r2SCAN run on Al2GaP4Sc [P4/mmm, no. 123] finished: unit cell volume = 136.3 Å³, number of atoms in the cell = 8, volume per atom = 17.03 Å³